LaYTi2O6 (space group Pmc2_1); r2SCAN+U; occupation n_3d per Ti atom: 2.1; mean energy of the filled titanium 3d states measured from the valence band edge: -3.53 eV; occupation n_2p per O atom: 4.9; mean energy of the filled oxygen 2p states measured from the valence band edge: -4.82 eV
Cs2RbSb2Cl9 (space group P-3m1); r2SCAN+rVV10; occupation n_5p per Cs atom: 6.0; mean energy of the filled cesium 5p states measured from the valence band edge: -7.72 eV; occupation n_4p per Rb atom: 6.0; mean energy of the filled rubidium 4p states measured from the valence band edge: -10.72 eV; occupation n_5s per Sb atom: 1.9; mean energy of the filled antimony 5s states measured from the valence band edge: -7.74 eV
ScCuB (space group Cmcm); r²SCAN; occupation n_3d per Sc atom: 1.9; DOS-weighted average of E − E_F over occupied Sc 3d states: -2.33 eV; occupation n_3d per Cu atom: 9.7; DOS-weighted average of E − E_F over occupied Cu 3d states: -3.12 eV; occupation n_2p per B atom: 2.7; DOS-weighted average of E − E_F over occupied B 2p states: -3.23 eV
Cs2TiCl2F4 (space group C2/m); r2SCAN+rVV10; occupation n_5p per Cs atom: 6.0; mean energy of the filled cesium 5p states measured from the valence band edge: -5.47 eV; occupation n_3d per Ti atom: 1.9; mean energy of the filled titanium 3d states measured from the valence band edge: -3.20 eV; occupation n_3p per Cl atom: 5.6; mean energy of the filled chlorine 3p states measured from the valence band edge: -0.60 eV
Na3Pu2ZrS6 (space group C2/m); r²SCAN; occupation n_6d per Pu atom: 2.0; occupation n_5f per Pu atom: 5.4; DOS-weighted average of E − E_F over occupied Pu 5f states: -1.00 eV; occupation n_4d per Zr atom: 2.6; occupation n_3p per S atom: 4.8; DOS-weighted average of E − E_F over occupied S 3p states: -3.97 eV
ordered MgIn0.5Ga1.5 (space group C2/c); r²SCAN; occupation n_4p per Ga atom: 2.3; DOS-weighted average of E − E_F over occupied Ga 4p states: -3.60 eV
C16H26NiO2S4 (space group P-1); r2SCAN+rVV10; occupation n_2p per O atom: 4.1; mean energy of the filled oxygen 2p states measured from the valence band edge: -6.29 eV; occupation n_3p per S atom: 4.2; mean energy of the filled sulfur 3p states measured from the valence band edge: -3.32 eV
Co13Pt3 (space group P-6m2); r²SCAN; occupation n_3d per Co atom: 7.7; DOS-weighted average of E − E_F over occupied Co 3d states: -2.82 eV; occupation n_5d per Pt atom: 9.0; DOS-weighted average of E − E_F over occupied Pt 5d states: -4.19 eV
Mg17CuAl11 (space group Cm); r²SCAN; occupation n_3d per Cu atom: 9.8; DOS-weighted average of E − E_F over occupied Cu 3d states: -3.45 eV; occupation n_3p per Al atom: 3.1; DOS-weighted average of E − E_F over occupied Al 3p states: -3.19 eV
CsNaSnBr4 (space group P2_1/m); r2SCAN+rVV10; occupation n_5p per Cs atom: 6.0; mean energy of the filled cesium 5p states measured from the valence band edge: -7.40 eV; occupation n_5s per Sn atom: 1.9; mean energy of the filled tin 5s states measured from the valence band edge: -4.85 eV; occupation n_5p per Sn atom: 1.5; occupation n_4p per Br atom: 5.6
La3RhIn3Pb2 (space group P-62m); r²SCAN; occupation n_6p per Pb atom: 2.7; DOS-weighted average of E − E_F over occupied Pb 6p states: -2.18 eV
La2Pd3AuAl4 (space group P-4m2); r²SCAN; occupation n_5d per La atom: 2.1; DOS-weighted average of E − E_F over occupied La 5d states: -2.27 eV; occupation n_4f per La atom: 0.1; DOS-weighted average of E − E_F over occupied La 4f states: -1.87 eV; occupation n_4d per Pd atom: 9.3; DOS-weighted average of E − E_F over occupied Pd 4d states: -3.56 eV